Calculated properties

crystal	space group	functional	result
orthorhombic SrSnO3	Pnma	PBE	unit cell volume (20 atoms) 273.6 Å³
CsMnSb	No. 129	SCAN	unit cell volume 203.3 Å³; number of formula units Z 2; volume per atom 33.88 Å³
IrRu	No. 166	PBEsol	unit cell volume (hexagonal axes, Z = 3) 82.23 Å³
Ti3VCo4	No. 123	PET-OMat-S (machine-learned potential)	unit cell volume (Z = 1) 103.8 Å³
MgZn3O4	No. 6	PBEsol	unit cell volume 94.42 Å³; number of formula units Z 1; volume per atom 11.80 Å³
YSc4N5	No. 87	SevenNet-0 (machine-learned potential)	unit cell volume 243.9 Å³; number of atoms in the cell 20
Li2RhAl	No. 216	r2SCAN	unit cell volume (Z = 4) 211.7 Å³; volume per atom 13.23 Å³
U2NpHfN4	No. 10	r2SCAN	unit cell volume 111.3 Å³; number of formula units Z 1
YNiAl2	No. 63	BEEF-vdW	unit cell volume 287.4 Å³; number of atoms in the cell 16
MgCo4Si6	No. 121	r2SCAN	unit cell volume 287.5 Å³; number of atoms in the cell 22; volume per atom 13.07 Å³
Sr6Ni3O11	Immm	r2SCAN	unit cell volume 530.4 Å³; number of formula units Z 2
InGa2Sn	No. 129	PBEsol	unit cell volume (Z = 2) 178.6 Å³